{"compound": "Ag₂In₂Se₃S", "space_group": "C2, #5", "system": "In on the Ag site, in the growth environment that most promotes this defect", "method": "r2SCAN+rVV10 with HSE06 band edges", "remark": "further charges may be stable", "ΔEf(q = +2) with the Fermi energy at the VBM [eV]": -0.51, "ΔEf(q = +1) with the Fermi energy at the VBM [eV]": 0.61, "ΔEf(q = 0) with the Fermi energy at the VBM [eV]": 1.76}
{"compound": "GeO₂", "space_group": "I4/m, #87", "method": "hybrid DFT (HSE06)", "calculated energy band gap [eV]": 5.05, "measured": "GeO2 (rutile, P42/mnm): band gap 4.68 eV"}
{"compound": "CsAuO2", "space_group": "Cmcm", "method": "hybrid DFT (HSE06)", "calculated energy band gap [eV]": 3.32}
{"compound": "alpha-Al₂O₃", "system": "vacancy–C complex (Vac_Al–C_Al)", "method": "DFT (r2SCAN)", "remark": "C_Al–v_Al(-5) may not be converged", "metastable ε(−6/−5) − Ev [eV]": 6.47}
{"compound": "LaSc₃", "space_group": "Imm2, #44", "method": "DFT (r2SCAN)", "m(La) [Bohr magnetons]": 0.09}
{"compound": "PrCuCd", "space_group": "P6̄2m, #189", "method": "DFT (r2SCAN)", "spectral position of the reflectivity minimum [nm]": 400, "R_min at the reflectivity dip [%]": 44}
{"compound": "In2P2S2Te5Se", "space_group": "P1", "method": "DFT (LDA)", "remark": "doubtful: it includes the strain energy of another functional's geometry", "ΔEf [eV atom⁻¹]": -0.07}
{"compound": "ZrPbO4", "space_group": "I-4m2", "method": "AK13", "calculated energy band gap [eV]": 2.08}